DFT results

C8H16O5Sn (C2/c)
functional: r2SCAN+rVV10
G: 8.3 GPa
Young's modulus E: 22.0 GPa
Poisson ratio: 0.33
ρ_calc: 1.93 g/cm3
bulk modulus (K): 18.0 GPa
universal anisotropy: 7.1

CaZrBi2 (R-3m), +1.2% uniaxial strain along [1-100]
functional: r2SCAN
c lattice constant: 22.30 angstrom
ρ_calc: 7.559 g/cm3
avg. NN distance rNN: 3.068 angstrom
minimum distance from Bi to its nearest neighbors: 3.021 angstrom
maximum distance from Bi to its first-shell neighbors: 3.214 angstrom
average strain perpendicular to the loading direction: -0.369 %

γ-lithium metaaluminate, (100) surface
functional: r2SCAN
E_vac − E_VBM: 5.71 eV

C₁₂H₄P₂Se₂ (P1̄)
functional: r2SCAN+D3(BJ)
atomic volume: 14.4 Å³ per atom